Compound, Symmetry, Case, Functional, Remark, Result
V4RuRh4, I4/mmm, -, r²SCAN, -, single-crystal elastic constant C11 257 GPa; single-crystal elastic constant C12 243 GPa; single-crystal elastic constant C13 188 GPa; single-crystal elastic constant C33 317 GPa; single-crystal elastic constant C44 152 GPa; single-crystal elastic constant C66 60.5 GPa
In₂Te₅(I), "Cc, monoclinic", free holes, r²SCAN + SOC, "The undoped crystal's own electrons and holes change the coefficient by 10 μV/K or more up to 10¹⁸ per cm³ at 900 K, and the second set's often at heavier doping and lower temperature too. Those values hang on the gap, and on giving electrons and holes the same relaxation time. r2SCAN usually makes a gap too narrow. HSE06 gives these bands a gap of 1.22 eV", S at carrier concentration 1e+18 cm⁻³ and T = 900 K 410 μV/K; S at carrier concentration 1e+19 cm⁻³ and T = 900 K 503 μV/K; S at carrier concentration 1e+20 cm⁻³ and T = 900 K 311 μV/K; S at carrier concentration 1e+21 cm⁻³ and T = 900 K 124 μV/K
Co₅Al₄Pb, "P4/mmm, tetragonal", -, MACE-MPA-0 (machine-learned potential), -, enthalpy of formation -0.3 eV/atom
Sr₂AgAu₃Ge₄, "P4̄m2, tetragonal", -, r²SCAN, -, N(E_F) including spin-orbit coupling 0.35 per eV per atom